Simulation summary

Formula & Space group & System & Functional & Remark & Result \\
\hline
ScAlN$_{2}$ & Pmc2$_{1}$ & aluminum antisite on the nitrogen site, site 2a at 0 0.18 0.56 & r²SCAN with HSE06 band edges & further charges may be stable & zero-phonon energy for hole capture at a centre of charge +2 2.37 eV; reorganization energy for hole capture by the q = +2 defect 0.62 eV; average phonon energy for hole capture in charge state +2 64 meV; Huang–Rhys factor S (lower bound, hole capture, q = +2) 9.6; crossing-point barrier for nonradiative multiphonon hole capture by the center in charge state +2 1.24 eV; E$_{em}$ (radiative h⁺ capture, initial charge +2) 1.75 eV \\
CdZn2Te3 & Cc & interstitial Zn & r²SCAN+rVV10 with HSE06 band edges & - & zero-phonon energy for hole capture at a centre of charge +1 1.27 eV; reorganization energy for hole capture by the q = +1 defect 0.33 eV; E$_{em}$ (radiative h⁺ capture, initial charge +1) 0.94 eV; luminescence band width at room temperature for capture of a hole by the defect with charge +1 0.31 eV \\
YP$_{5}$O$_{14}$ & C2/c & interstitial oxygen & r²SCAN with HSE06 band edges & - & zero-phonon line energy E$_{ZPL}$ for capture of an electron by the defect with charge -1 4.62 eV; relaxation energy E$_{rel}$ (electron capture, initial charge -1) 2.40 eV; peak emission energy E$_{em}$ for electron capture at charge -1 (if radiative) 2.22 eV; spectral width of the emission at room temperature (e⁻ capture, initial q = -1) 0.99 eV \\
GaPoBr & P2$_{1}$/c & tin incorporated on the gallium sublattice & r²SCAN+rVV10 with HSE06 band edges & - & zero-phonon energy for hole capture at a centre of charge 0 1.18 eV; reorganization energy for hole capture by the q = 0 defect 0.49 eV; average phonon energy for hole capture in charge state 0 11 meV; Huang–Rhys factor S (lower bound, hole capture, q = 0) 44.4; crossing-point barrier for nonradiative multiphonon hole capture by the center in charge state 0 0.24 eV; E$_{em}$ (radiative h⁺ capture, initial charge 0) 0.69 eV \\
β-K2SO4-type Ba$_{2}$SiO$_{4}$ & - & interstitial barium & HSE06 & further charges may be stable & zero-phonon energy for hole capture at a centre of charge +1 4.95 eV; reorganization energy for hole capture by the q = +1 defect 1.08 eV; E$_{em}$ (radiative h⁺ capture, initial charge +1) 3.87 eV; luminescence band width at room temperature for capture of a hole by the defect with charge +1 0.61 eV \\
3R β-CuSCN & R3m & interstitial S & r²SCAN with HSE06 band edges & - & zero-phonon energy for hole capture at a centre of charge -2 2.12 eV; reorganization energy for hole capture by the q = -2 defect 0.33 eV; average phonon energy for hole capture in charge state -2 30 meV; crossing-point barrier for nonradiative multiphonon hole capture by the center in charge state -2 2.43 eV; E$_{em}$ (radiative h⁺ capture, initial charge -2) 1.79 eV; luminescence band width at room temperature for capture of a hole by the defect with charge -2 0.32 eV \\
PdSe2 & P21/c & Cl on Se's site & r²SCAN+rVV10 with HSE06 band edges & further charges may be stable & zero-phonon energy for hole capture at a centre of charge -1 0.71 eV; reorganization energy for hole capture by the q = -1 defect 0.14 eV; average phonon energy for hole capture in charge state -1 16 meV; Huang–Rhys factor S (lower bound, hole capture, q = -1) 8.9; crossing-point barrier for nonradiative multiphonon hole capture by the center in charge state -1 0.58 eV; E$_{em}$ (radiative h⁺ capture, initial charge -1) 0.57 eV \\
Li$_{8}$TaNb$_{7}$O$_{24}$ & R3 & vacancy on the oxygen sublattice, site 9b at 0.02 0.67 0.22 & HSE06 & further charges may be stable & zero-phonon energy for hole capture at a centre of charge +1 3.99 eV; reorganization energy for hole capture by the q = +1 defect 1.10 eV; average phonon energy for hole capture in charge state +1 73 meV; Huang–Rhys factor S (lower bound, hole capture, q = +1) 15.0; crossing-point barrier for nonradiative multiphonon hole capture by the center in charge state +1 1.91 eV; E$_{em}$ (radiative h⁺ capture, initial charge +1) 2.89 eV \\